DFT results

At the hybrid DFT (HSE06) level, Na2TaNbO4 (Pmma) shows a theoretical band gap of 2.31 eV. According to DFT (r2SCAN), Sc₅SiS₄ (I4/m) has a London penetration depth without defects in r2SCAN, with any correction for spin-orbit coupling of 48 nm, a coherence length without defects in r2SCAN, with any correction for spin-orbit coupling of 3587 nm, a product of λ and the phonons' mean square energy of 249 meV² and a logarithmic mean energy of the phonons that couple in r2SCAN, with any correction for spin-orbit coupling of 23.2 meV.